Calculated properties

hexagonal SrHf3As4 (P63/mmc), substitutional Zr impurity at the Hf site (site 2 of 2), 1 in 18 by HSE06 -> density of states within about 0.4 eV of the Fermi level 0.288 states/eV per atom
ZrRuAl (P31m), Sn substituting for Al, 1 in 9 by MS-PBEl -> density of states within about 0.4 eV of the Fermi level 0.652 states/eV per atom
hexagonal Ti3C2As (P63/mmc), -1% biaxial strain in the (10-10) plane by PBEsol -> density of states within about 0.4 eV of the Fermi level 0.425 states/eV per atom, energy relative to the unstrained cell 1.994 meV/atom, mean in-plane stress, positive in tension -3.010 GPa
tetragonal MgCo2Sn (P4/mmm), substitutional Sb impurity at the Sn site, 1 in 8 by SCAN -> density of states within about 0.4 eV of the Fermi level 0.551 states/eV per atom
Ti3WSi8 (C222), Ge substituting for Si (next to 9 Si, 4 Ti and 1 W), 1 in 16 by SOGGA -> density of states within about 0.4 eV of the Fermi level 0.345 states/eV per atom
trigonal Mg2Zr4CN (P-3m1), neutral N-on-C antisite, 32-atom cell by r2SCAN -> density of states within about 0.4 eV of the Fermi level 0.579 states/eV per atom
hexagonal Lu2AsTe (P-6m2) by HSE06 -> density of states within about 0.4 eV of the Fermi level 0.341 states/eV per atom
Ta12RhAuSb2 (Pmm2), +1.6% biaxial strain in the (001) plane by PBEsol -> density of states within about 0.4 eV of the Fermi level 0.846 states/eV per atom, energy relative to the unstrained cell 12.10 meV/atom, mean in-plane stress, positive in tension 6.621 GPa